Calculated properties

crystal, functional, remark, κAF at room temperature [W/(m K)], thermal diffusivity at room temperature [mm²/s]
"a-Zn–Sn–Al–O (29.8 at.% Zn, 10.9 at.% Sn, 3.1 at.% Al and 56.2 at.% O)", r²SCAN+rVV10, a learned potential made the glass; this method failed its lab check; its conductivities tend to be low, 0.795, 0.297
a-SbTe (atomic ratio Sb:Te = 49:51), r²SCAN+rVV10, a learned potential made the glass; this method failed its lab check; its conductivities tend to be low, 0.166, 0.143